Computed values

At the r²SCAN level, Ba12CoRu3O28 (P1) shows a maximum on-site magnetic moment of 1.34 Bohr magnetons, a volume magnetization μ0M of 0.08 T, an absolute DOS spin polarization at EF of 96 % and a lowest energy among non-FM spin configurations, referenced to FM of 13 meV per magnetic atom.
According to r²SCAN, MnNb17O18 (Pmmm) has a maximum on-site magnetic moment of 3.57 Bohr magnetons, a volume magnetization μ0M of 0.00 T, an absolute DOS spin polarization at EF of 0.00 % and a lowest energy among non-FM spin configurations, referenced to FM of -28 meV per magnetic atom.
According to r²SCAN+U, lithium chromium titanate (P4_322) has a maximum on-site magnetic moment of 2.40 Bohr magnetons, a volume magnetization μ0M of 0.00 T and a lowest energy among non-FM spin configurations, referenced to FM of -22 meV per magnetic atom.
At the r²SCAN level, C14 MgCo2 shows a maximum on-site magnetic moment of 1.87 Bohr magnetons, a volume magnetization μ0M of 0.94 T and a lowest energy among non-FM spin configurations, referenced to FM of 67 meV per magnetic atom.
According to r²SCAN+rVV10, NbSeO4 (P-1) has a maximum on-site magnetic moment of 0.33 Bohr magnetons, a volume magnetization μ0M of 0.00 T and a lowest energy among non-FM spin configurations, referenced to FM of -46 meV per magnetic atom.
According to r²SCAN+D4, VZn2 (P6/mmm) has a maximum on-site magnetic moment of 2.19 Bohr magnetons, a volume magnetization μ0M of 0.00 T, an absolute DOS spin polarization at EF of 0.00 % and a lowest energy among non-FM spin configurations, referenced to FM of -191 meV per magnetic atom.
At the r²SCAN+rVV10 level, Au2CmBr5 (I4_1/amd) (remark: the magnetic order is undecided) shows a maximum on-site magnetic moment of 6.71 Bohr magnetons, a volume magnetization μ0M of 0.00 T, an absolute DOS spin polarization at EF of 0.00 % and a lowest energy among non-FM spin configurations, referenced to FM of 0.0 meV per magnetic atom.
According to r²SCAN, Ba2Mn3GaAs4 (C222) has a maximum on-site magnetic moment of 4.00 Bohr magnetons, a volume magnetization μ0M of 0.25 T, an absolute DOS spin polarization at EF of 37 % and a lowest energy among non-FM spin configurations, referenced to FM of -244 meV per magnetic atom.
According to r²SCAN+U+rVV10, V2WO7 (P2_1) (remark: the magnetic order is undecided) has a maximum on-site magnetic moment of 0.92 Bohr magnetons.
According to r²SCAN+U, CoMnF6 (C2/c) has a maximum on-site magnetic moment of 3.31 Bohr magnetons, a volume magnetization μ0M of 0.00 T and a lowest energy among non-FM spin configurations, referenced to FM of -69 meV per magnetic atom.
According to r²SCAN, Cr3NiB6 (Amm2) (remark: the magnetic order is undecided) has a maximum on-site magnetic moment of 1.91 Bohr magnetons, a volume magnetization μ0M of 0.00 T and an absolute DOS spin polarization at EF of 0.00 %.
At the r²SCAN level, La5Pb3O (I4/mcm) shows a maximum on-site magnetic moment of 0.06 Bohr magnetons, a volume magnetization μ0M of 0.04 T and an absolute DOS spin polarization at EF of 65 %.